Simulation summary

anisotropic Eliashberg theory in r2SCAN gives Pt2Ge (I4/mmm) a superconducting temperature by anisotropic Eliashberg theory in r2SCAN of 0.1 K.

DFT-HSE06 predicts that MgNi4O5(O2)2 (P2/c) has a sizes of the largest moments within atomic spheres (Ni) of 1.66 μB and a sizes of the largest moments within atomic spheres (O) of 0.40 μB.

MS-B86bl predicts that Hf3Zr3PtSb2 (P-62m) (under biaxial strain of +1% in the (0001) plane) has a volume of 21.6 Å³/atom.

r2SCAN+rVV10 predicts that a (0 1 0)-oriented thallium tetrathiophosphate surface (Pnma) (top layer Tl, then S) has a tensile surface stress averaged over directions of 0.2 N/m.

DFT-r2SCAN gives BaRh2GeP (I4mm) a states at the Fermi level of 0.39 per eV per atom.

r2SCAN+rVV10 predicts that C16H14Cl2N2O2 (P21/c) has an energy above hull of 248 meV/atom, a cohesive energy of 5.02 eV/atom and a density of 1.58 g/cm³.

DFT-r2SCAN predicts that SrHf(BO3)2 (R-3) has a mean on site force constant (Sr) of 95 N/m, a mean on site force constant (Hf) of 394 N/m, a mean on site force constant (B) of 622 N/m and a mean on site force constant (O) of 328 N/m.

DFT-r2SCAN predicts that Sc16O15 (R-3m) has a daylight through a 10 nm film of 60 %, a width of hyperbolic range of 0.00 eV and a mean interband ε2 from 800 to 2500 nm of 36.

DFT-r2SCAN gives AgBiMo2O8 (I-4) a powder d of 6.93 pm/V, a largest d with pump and harmonic polarised alike of 9.46 pm/V and a Miller ratio of 0.075 pm/V.

r2SCAN+rVV10 predicts that Sn3Se4 (Cmmm) has a volume of 27.5 Å³/atom.

DFT-PBEsol predicts that a (1 1 0)-oriented RuPt5Pd4 surface (P4/mmm) (3.9 Å thick) has a work function of 5.52 eV.

DFT-r2SCAN predicts that ScNiRh4Ga2 (P4/mmm) has a formation energy of -0.73 eV/atom.